First-principles data

compound	symmetry	system	functional	lattice thermal conductivity (κl) along [100] [W/mK]	lattice thermal conductivity along [010] [W/mK]	lattice part of the thermal conductivity along c [W/mK]
Sc2S3	C2/c	evaluated at temperature T = 600 K	DFT-r2SCAN	2.4	2.5	3.0